First-principles data

Q: What does DFT (r2SCAN) give for trigonal cadmium hexacyanoosmate(II) (P-31m)?
A: The electron density of states mass is 0.70 m_e, the effective density of conduction states at 300 K is 1.5e+19 per cm³, the distance to the next conduction band is 1.65 eV, the hole mass is 1.4 m_e, the hole density of states mass is 2.9 m_e and the effective density of valence states at 300 K is 1.3e+20 per cm³.

Q: What does r2SCAN+rVV10 give for triclinic C₂₂H₃₂N₂NiO₁₀ (P1)?
A: The electron density of states mass is 8.6 m_e, the effective density of conduction states at 300 K is 6.3e+20 per cm³, the distance to the next conduction band of its spin is 0.24 eV, the distance to the conduction bottom of the other spin is 0.88 eV, the hole mass is 21 m_e and the hole density of states mass is 5.9 m_e.

Q: What does r2SCAN+U+rVV10 give for rhombohedral VSrNa₂Cl₆ (R3)?
A: The electron density of states mass is 9.5 m_e, the effective density of conduction states at 300 K is 7.4e+20 per cm³, the distance to the next conduction band of its spin is 0.00 eV, the distance to the conduction bottom of the other spin is 0.63 eV, the hole mass is 20 m_e and the hole density of states mass is 17 m_e.

Q: What does DFT (r2SCAN) give for trigonal bismuth oxysulfide (P-3m1)?
A: The electron density of states mass is 1.2 m_e, the effective density of conduction states at 300 K is 3.4e+19 per cm³, the distance to the next conduction band is 1.98 eV, the hole mass is 1.1 m_e, the hole density of states mass is 2.2 m_e and the effective density of valence states at 300 K is 8.2e+19 per cm³.

Task: estimate the DFT (r2SCAN) result for monoclinic CaHfAs₂O₈ (C2/m).
Answer: electron density of states mass 1.0 m_e, effective density of conduction states at 300 K 2.5e+19 per cm³, distance to the next conduction band 1.30 eV, hole mass 3.7 m_e, hole density of states mass 6.6 m_e and effective density of valence states at 300 K 4.2e+20 per cm³

Q: What does r2SCAN+rVV10 give for orthorhombic PbTl₄I₆ (Pbam)?
A: The electron density of states mass is 0.41 m_e, the effective density of conduction states at 300 K is 6.5e+18 per cm³, the distance to the next conduction band is 0.00 eV, the hole mass is 0.86 m_e, the hole density of states mass is 1.5 m_e and the effective density of valence states at 300 K is 4.5e+19 per cm³.

Task: estimate the DFT (r2SCAN) result for cubic IrRaNaH₆ (F-43m).
Answer: electron density of states mass 1.4 m_e, effective density of conduction states at 300 K 4.4e+19 per cm³, distance to the next conduction band 2.14 eV, hole mass 47 m_e, hole density of states mass 37 m_e and effective density of valence states at 300 K 5.8e+21 per cm³

Task: estimate the DFT (r2SCAN) result for Cs2U2O7 (C2/m).
Answer: electron density of states mass 6.1 m_e, effective density of conduction states at 300 K 3.8e+20 per cm³, distance to the next conduction band 0.01 eV, hole mass 3.7 m_e, hole density of states mass 3.7 m_e and effective density of valence states at 300 K 1.8e+20 per cm³

Q: What does DFT (r2SCAN) give for monoclinic PuBiLi₂S₄ (P2/m)?
A: The electron density of states mass is 19 m_e, the effective density of conduction states at 300 K is 2e+21 per cm³, the distance to the next conduction band of its spin is 0.00 eV, the hole mass is 30 m_e, the hole density of states mass is 11 m_e and the effective density of valence states at 300 K is 8.9e+20 per cm³.

Q: What does r2SCAN+U+rVV10 give for trigonal Cr₃SBr₇ (P3m1)?
A: The electron density of states mass is 3.3 m_e, the effective density of conduction states at 300 K is 1.5e+20 per cm³, the distance to the next conduction band of its spin is 0.00 eV, the distance to the conduction bottom of the other spin is 1.17 eV, the hole mass is 3.5 m_e and the hole density of states mass is 4.8 m_e.

Q: What does DFT (r2SCAN) give for Na3Cd2SbS6 (C2/m)?
A: The electron density of states mass is 1.1 m_e, the effective density of conduction states at 300 K is 2.8e+19 per cm³, the distance to the next conduction band is 2.26 eV, the hole mass is 1.5 m_e, the hole density of states mass is 5.2 m_e and the effective density of valence states at 300 K is 3e+20 per cm³.

Q: What does DFT (r2SCAN) give for KTb(SeO4)2 (P-3)?
A: The electron density of states mass is 0.60 m_e, the effective density of conduction states at 300 K is 1.2e+19 per cm³, the distance to the next conduction band is 1.31 eV, the hole mass is 11 m_e, the hole density of states mass is 17 m_e and the effective density of valence states at 300 K is 1.7e+21 per cm³.

Task: estimate the r2SCAN+U result for monoclinic AlMn₃Ca₄O₁₀ (Pm).
Answer: electron density of states mass 0.39 m_e, effective density of conduction states at 300 K 6.1e+18 per cm³, distance to the next conduction band of its spin 0.46 eV, distance to the conduction bottom of the other spin 0.22 eV, hole mass 2.0 m_e and hole density of states mass 1.8 m_e

Q: What does r2SCAN+rVV10 give for monoclinic Ba₂SiTe₂Se₂ (P2₁/m)?
A: The electron density of states mass is 1.9 m_e, the effective density of conduction states at 300 K is 6.4e+19 per cm³, the distance to the next conduction band is 0.06 eV, the hole mass is 0.70 m_e, the hole density of states mass is 0.83 m_e and the effective density of valence states at 300 K is 1.9e+19 per cm³.

Q: What does r2SCAN+rVV10 give for KAmGeS4 (P21)?
A: The electron density of states mass is 6.5 m_e, the effective density of conduction states at 300 K is 4.1e+20 per cm³, the distance to the next conduction band of its spin is 0.00 eV, the distance to the conduction bottom of the other spin is 2.12 eV, the hole mass is 4.9 m_e and the hole density of states mass is 6.1 m_e.

Task: estimate the r2SCAN+rVV10 result for monoclinic C₅H₅AgN₂O₄ (C2/c).
Answer: electron density of states mass 6.6 m_e, effective density of conduction states at 300 K 4.2e+20 per cm³, distance to the next conduction band 0.00 eV, hole mass 35 m_e, hole density of states mass 16 m_e and effective density of valence states at 300 K 1.7e+21 per cm³

Task: estimate the DFT (r2SCAN) result for monoclinic PtBa₈Si₂O₁₄ (C2/m).
Answer: electron density of states mass 8.0 m_e, effective density of conduction states at 300 K 5.7e+20 per cm³, distance to the next conduction band 0.45 eV, hole mass 12 m_e, hole density of states mass 11 m_e and effective density of valence states at 300 K 8.8e+20 per cm³

Task: estimate the r2SCAN+rVV10 result for rhombohedral SnK₄Br₆ (R-3c).
Answer: electron density of states mass 4.2 m_e, effective density of conduction states at 300 K 2.2e+20 per cm³, distance to the next conduction band 0.00 eV, hole mass 2.7 m_e, hole density of states mass 3.8 m_e and effective density of valence states at 300 K 1.9e+20 per cm³

Task: estimate the r2SCAN+U result for rhombohedral SnCoF₆ (R-3).
Answer: electron density of states mass 0.61 m_e, effective density of conduction states at 300 K 1.2e+19 per cm³, distance to the next conduction band of its spin 0.70 eV, hole density of states mass 34 m_e, effective density of valence states at 300 K 5e+21 per cm³ and distance to the next valence band of its spin 0.00 eV

Q: What does r2SCAN+rVV10 give for trigonal Cs₃As₂Br₆Cl₃ (P-3m1)?
A: The electron density of states mass is 0.40 m_e, the effective density of conduction states at 300 K is 6.4e+18 per cm³, the distance to the next conduction band is 0.69 eV, the hole mass is 1.1 m_e, the hole density of states mass is 2.3 m_e and the effective density of valence states at 300 K is 8.9e+19 per cm³.

Task: estimate the r2SCAN+U result for RaCoP2O7 (P-1).
Answer: electron density of states mass 23 m_e, effective density of conduction states at 300 K 2.8e+21 per cm³, distance to the next conduction band of its spin 0.06 eV, hole density of states mass 16 m_e, effective density of valence states at 300 K 1.6e+21 per cm³ and distance to the next valence band of its spin 0.07 eV

Q: What does DFT (r2SCAN) give for CuMg30NbO32 (P4/mmm)?
A: The electron density of states mass is 14 m_e, the effective density of conduction states at 300 K is 1.4e+21 per cm³, the distance to the next conduction band is 0.00 eV, the hole density of states mass is 19 m_e, the effective density of valence states at 300 K is 2e+21 per cm³ and the distance to the next valence band is 1.12 eV.

Q: What does DFT (r2SCAN) give for triclinic OsCdAc₂O₈ (P-1)?
A: The electron density of states mass is 3.7 m_e, the effective density of conduction states at 300 K is 1.8e+20 per cm³, the distance to the next conduction band is 0.22 eV, the hole mass is 2.3 m_e, the hole density of states mass is 5.0 m_e and the effective density of valence states at 300 K is 2.8e+20 per cm³.

Q: What does r2SCAN+U give for triclinic Co₃Hg₂O₈ (P-1)?
A: The electron density of states mass is 3.5 m_e, the effective density of conduction states at 300 K is 1.7e+20 per cm³, the distance to the next conduction band of its spin is 0.29 eV, the distance to the conduction bottom of the other spin is 0.03 eV, the hole mass is 2.9 m_e and the hole density of states mass is 3.2 m_e.